AgCuAl2Se4 (space group I-4) was studied in DFT (r2SCAN), where its cell volume equals 368.3 Å³, its number of formula units Z equals 2 and its volume per atom equals 23.02 Å³. La2AsSb (space group Fd-3m) was studied in DFT (PBEsol), where its unit cell volume equals 1980 Å³, its number of atoms in the cell equals 64 and its volume per atom equals 30.94 Å³. Within DFT (PBEsol), HfTaMn2 (space group Fm-3m) is found to have a cell volume (16 atoms) of 231.0 Å³. Within r²SCAN+rVV10, monoclinic Cu2Li2Te4Ti (space group C2/m, #12) is found to have a volume of the conventional unit cell of 401.6 Å³ and a number of formula units Z of 2. Within DFT (r2SCAN), TbRh3B2 (space group P6/mmm) is found to have a unit cell volume of 78.48 Å³ and a number of atoms in the cell of 6. Within MS2, A-type Pr2O3 (space group P-3m1) is found to have a unit cell volume of 78.20 Å³ and a number of formula units Z of 1. Within MS-PBEl, tetragonal AlGa2Hf (space group P4/mmm, #123) is found to have a unit cell volume (4 atoms) of 67.09 Å³. Within DFT (r2SCAN), CaGeSCl (space group P-3m1) is found to have a cell volume V of 209.5 Å³ and a number of formula units Z of 2. monoclinic CrFe2Rh2 (space group C2/c, #15) was studied in DFT (r2SCAN), where its unit cell volume equals 264.0 Å³ and its number of atoms in the cell equals 20. rhombohedral AlIn4P5 (space group R3m, #160) was studied in hybrid DFT (HSE06), where its volume of the conventional unit cell (hexagonal axes) equals 738.0 Å³ and its number of formula units Z equals 3. Within DFT (LDA), cubic Ag2Cl6LiSc (space group Fm-3m, #225) is found to have a unit cell volume (40 atoms) of 837.0 Å³ and a volume per atom of 20.93 Å³. orthorhombic Cr2HfW2Zr (space group Imm2, #44) was studied in DFT (PBE), where its volume of the conventional unit cell equals 202.1 Å³ and its number of formula units Z equals 2. monoclinic As2BiInSe2Te4 (space group Pm, #6) was studied in r²SCAN+rVV10, where its unit-cell volume equals 586.1 Å³, its number of formula units Z equals 2 and its volume per atom equals 29.30 Å³. Within DFT (r2SCAN), cubic F8Li5Sc (space group P4332, #212) is found to have a conventional cell volume (Z = 4) of 575.7 Å³. Within DFT (r2SCAN), orthorhombic C2ErNi (space group Amm2, #38) is found to have a cell volume V (8 atoms) of 93.76 Å³. tetragonal Sc3Zn4 (space group I4/mmm, #139) was studied in HSE03, where its unit cell volume equals 259.5 Å³ and its number of formula units Z equals 2. tetragonal ordered ZrPdCuIn0.5Ga0.5 (space group P-4m2, #115) was studied in DFT (r2SCAN), where its cell volume V (8 atoms) equals 131.2 Å³ and its volume per atom equals 16.40 Å³. Within r²SCAN+U, orthorhombic FeKO2 (space group Pbca, #61) is found to have a unit-cell volume (Z = 16) of 999.7 Å³. tetragonal AgGa2LiSe4 (space group I-4, #82) was studied in HSE06+D3, where its cell volume equals 368.0 Å³ and its number of atoms in the cell equals 16. rhombohedral AsIMg2 (space group R3m, #160) was studied in DFT (PBE), where its cell volume (hexagonal axes) equals 397.5 Å³ and its number of formula units Z equals 3. α-Si3N4 (space group P31c) was studied in PET-OMat-S+D3(BJ) (machine-learned potential), where its volume of the conventional unit cell (Z = 4) equals 293.4 Å³ and its volume per atom equals 10.48 Å³. Within MACE-MPA-0 (machine-learned potential), Heusler Co2SnTi is found to have a cell volume (16 atoms) of 222.1 Å³. ZnAl2ZrN4 (space group Pm) was studied in r²SCANh, where its unit cell volume equals 95.55 Å³, its number of atoms in the cell equals 8 and its volume per atom equals 11.94 Å³. Within SevenNet-l3i5 (machine-learned potential), orthorhombic Rh5Sn (space group Cmmm, #65) is found to have a unit-cell volume of 182.3 Å³ and a number of formula units Z of 2.